First-principles data

Hg2ReO5 [P-1] | r2SCAN | magnetic moment 0.00 μB/formula unit